DFT results

At the DFT-r2SCAN level, LiEuPS₄ (space group #142) (T = 300 K) shows a median free path (heat carriers) of 59 nm, a median speed (heat carriers) of 2.0 km/s and a median lifetime (heat carriers) of 20 ps.
According to DFT-r2SCAN, Nb₅Si₃ (space group #140) (T = 300 K) has a median free path (heat carriers) of 180 nm, a median speed (heat carriers) of 3.9 km/s and a median lifetime (heat carriers) of 47 ps.
At the DFT-r2SCAN level, tetragonal LiYF₄ (T = 300 K) shows a median free path (heat carriers) of 30 nm, a median speed (heat carriers) of 2.8 km/s and a median lifetime (heat carriers) of 9.2 ps.
At the DFT-r2SCAN level, NbAs (space group I41md) (at 600 K) shows a median free path (heat carriers) of 29 nm, a median speed (heat carriers) of 3.0 km/s and a median lifetime (heat carriers) of 11 ps.
At the DFT-r2SCAN level, MnCr₂Se₃S (space group #8) (T = 300 K) shows a median free path (heat carriers) of 22 nm, a median speed (heat carriers) of 2.5 km/s and a median lifetime (heat carriers) of 8.8 ps.
At the DFT-r2SCAN level, wurtzite-derived Mg2SbN3 (space group Cmc21) (at 300 K) shows a median free path (heat carriers) of 280 nm, a median speed (heat carriers) of 3.7 km/s and a median lifetime (heat carriers) of 65 ps.
According to r2SCAN+U, ScV₂O₆ (space group #8) (T = 300 K) has a median free path (heat carriers) of 6.7 nm, a median speed (heat carriers) of 3.3 km/s and a median lifetime (heat carriers) of 1.9 ps.
According to r2SCAN+rVV10, InGaAlSb₃ (space group #44) (T = 600 K) has a median free path (heat carriers) of 110 nm, a median speed (heat carriers) of 2.1 km/s and a median lifetime (heat carriers) of 48 ps.